DFT results

crystal & symmetry & theory & total magnetic moment without the 4f contribution [μB per formula unit] \\
\hline
TbMnSi & P4/nmm, No. 129 & r²SCAN & 0.00 \\
HoCo₂Ge₂ & I4/mmm & r²SCAN & 0.00 \\